Computed values

Formula; Symmetry; Theory; Result
Au4MnTi; P4/mmm; DFT-r2SCAN; "E_above_hull 16 meV per atom; E_coh 3.98 eV/atom; DOS(E_F) 0.43 per eV per atom; Sommerfeld constant without mass enhancement 6.06 mJ/(mol K²); ρ 14.59 g cm⁻³; SOC-corrected formation energy -0.401 eV/atom"
AuNi4Pd; F-43m; DFT-r2SCAN; "E_above_hull 126 meV per atom; E_coh 4.27 eV/atom; DOS(E_F) 0.89 per eV per atom; Sommerfeld constant without mass enhancement 12.54 mJ/(mol K²); ρ 12.02 g cm⁻³; SOC-corrected formation energy 0.081 eV/atom"
ThRh2Ge2; I4/mmm; DFT-r2SCAN; "E_above_hull 23 meV per atom; E_coh 5.84 eV/atom; DOS(E_F) 0.64 per eV per atom; Sommerfeld constant without mass enhancement 7.60 mJ/(mol K²); ρ 10.69 g cm⁻³; SOC-corrected formation energy -0.923 eV/atom"
CrWZr; Imma; DFT-r2SCAN; "E_above_hull 93 meV per atom; E_coh 5.69 eV/atom; DOS(E_F) 0.52 per eV per atom; Sommerfeld constant without mass enhancement 3.66 mJ/(mol K²); ρ 10.57 g cm⁻³; SOC-corrected formation energy 0.033 eV/atom"
Al3C3Mo4Y2; C2/c; DFT-r2SCAN; "E_above_hull 0.0 meV per atom; E_coh 5.81 eV/atom; DOS(E_F) 0.57 per eV per atom; Sommerfeld constant without mass enhancement 16.1 mJ/(mol K²); ρ 6.24 g cm⁻³"
MgPd6Al; P4/mmm; DFT-r2SCAN; "E_above_hull 29 meV per atom; E_coh 4.27 eV/atom; DOS(E_F) 0.81 per eV per atom; Sommerfeld constant without mass enhancement 15.28 mJ/(mol K²); ρ 9.65 g cm⁻³"
Ca2PdAu3Zn4; P-4m2; DFT-r2SCAN; "E_above_hull 39 meV per atom; E_coh 3.00 eV/atom; DOS(E_F) 0.39 per eV per atom; Sommerfeld constant without mass enhancement 9.2 mJ/(mol K²); ρ 8.92 g cm⁻³; SOC-corrected formation energy -0.571 eV/atom"
La2PdSr; Cmcm; DFT-r2SCAN; "E_above_hull 89 meV per atom; E_coh 3.79 eV/atom; DOS(E_F) 0.89 per eV per atom; Sommerfeld constant without mass enhancement 8.40 mJ/(mol K²); ρ 5.58 g cm⁻³"
ZrPd6Au2; P42/mnm; DFT-r2SCAN; "E_above_hull 0.0 meV per atom; E_coh 4.59 eV/atom; DOS(E_F) 0.38 per eV per atom; Sommerfeld constant without mass enhancement 7.92 mJ/(mol K²); ρ 12.98 g cm⁻³; SOC-corrected formation energy -0.470 eV/atom"
SrAg2Ga; Pnma; DFT-r2SCAN; "E_above_hull 49 meV per atom; E_coh 2.90 eV/atom; DOS(E_F) 0.32 per eV per atom; Sommerfeld constant without mass enhancement 3.04 mJ/(mol K²); ρ 6.85 g cm⁻³"
ordered Hf0.5Ti0.5Te2; P2/m; r²SCAN+rVV10; "E_above_hull 11 meV per atom; E_coh 4.50 eV/atom; DOS(E_F) 0.32 per eV per atom; Sommerfeld constant without mass enhancement 2.25 mJ/(mol K²); ρ 7.02 g cm⁻³; SOC-corrected formation energy -0.891 eV/atom"
NiRhSc2; Fm-3m; DFT-r2SCAN; "E_above_hull 20 meV per atom; E_coh 5.29 eV/atom; DOS(E_F) 0.61 per eV per atom; Sommerfeld constant without mass enhancement 5.76 mJ/(mol K²); ρ 6.47 g cm⁻³"
C2SbY3; P63/mmc; DFT-r2SCAN; "E_above_hull 178 meV per atom; E_coh 5.62 eV/atom; DOS(E_F) 0.54 per eV per atom; Sommerfeld constant without mass enhancement 7.56 mJ/(mol K²); ρ 5.60 g cm⁻³; SOC-corrected formation energy -0.603 eV/atom"
AgAuFePd; P4mm; DFT-r2SCAN; "E_above_hull 60 meV per atom; E_coh 3.81 eV/atom; DOS(E_F) 0.54 per eV per atom; Sommerfeld constant without mass enhancement 5.12 mJ/(mol K²); ρ 12.46 g cm⁻³; SOC-corrected formation energy -0.054 eV/atom"
Y3Ni4Ga4; Immm; DFT-r2SCAN; "E_above_hull 44 meV per atom; E_coh 4.45 eV/atom; DOS(E_F) 0.60 per eV per atom; Sommerfeld constant without mass enhancement 15.4 mJ/(mol K²); ρ 6.73 g cm⁻³"
As2CuSe; P3m1; r²SCAN+rVV10; "E_above_hull 51 meV per atom; E_coh 3.31 eV/atom; DOS(E_F) 0.38 per eV per atom; Sommerfeld constant without mass enhancement 3.56 mJ/(mol K²); ρ 5.81 g cm⁻³"
ordered Nb2Sn0.5Ge0.5B; P-6m2; DFT-r2SCAN; "E_above_hull 102 meV per atom; E_coh 6.18 eV/atom; DOS(E_F) 0.53 per eV per atom; Sommerfeld constant without mass enhancement 4.96 mJ/(mol K²); ρ 7.74 g cm⁻³; SOC-corrected formation energy -0.529 eV/atom"
CaMg4Ag5; P4/mmm; DFT-r2SCAN; "E_above_hull 24 meV per atom; E_coh 2.53 eV/atom; DOS(E_F) 0.35 per eV per atom; Sommerfeld constant without mass enhancement 8.4 mJ/(mol K²); ρ 5.80 g cm⁻³"
CFe2La2Sn2; C2/m; DFT-r2SCAN; "E_above_hull 102 meV per atom; E_coh 4.90 eV/atom; DOS(E_F) 0.17 per eV per atom; Sommerfeld constant without mass enhancement 2.80 mJ/(mol K²); ρ 7.00 g cm⁻³; SOC-corrected formation energy -0.425 eV/atom"
Pd6Au5Ga; Immm; DFT-r2SCAN; "E_above_hull 0.0 meV per atom; E_coh 3.96 eV/atom; DOS(E_F) 0.26 per eV per atom; Sommerfeld constant without mass enhancement 7.3 mJ/(mol K²); ρ 14.67 g cm⁻³; SOC-corrected formation energy -0.247 eV/atom"
AuIr2Zn8; Cmmm; DFT-r2SCAN; "E_above_hull 70 meV per atom; E_coh 2.86 eV/atom; DOS(E_F) 0.33 per eV per atom; Sommerfeld constant without mass enhancement 8.5 mJ/(mol K²); ρ 11 g cm⁻³; SOC-corrected formation energy -0.186 eV/atom"
Br12OsY7; R-3; r²SCAN+rVV10; "E_above_hull 7 meV per atom; E_coh 4.64 eV/atom; DOS(E_F) 0.20 per eV per atom; Sommerfeld constant without mass enhancement 9.4 mJ/(mol K²); ρ 4.79 g cm⁻³; SOC-corrected formation energy -1.795 eV/atom"
Ba8PdRh3; R-3m; r²SCAN+rVV10; "E_above_hull 24 meV per atom; E_coh 3.54 eV/atom; DOS(E_F) 0.70 per eV per atom; Sommerfeld constant without mass enhancement 19.7 mJ/(mol K²); ρ 5.04 g cm⁻³"
MnMoRh14; P4/mmm; DFT-r2SCAN; "E_above_hull 32 meV per atom; E_coh 5.42 eV/atom; DOS(E_F) 1.12 per eV per atom; Sommerfeld constant without mass enhancement 42.2 mJ/(mol K²); ρ 11.96 g cm⁻³"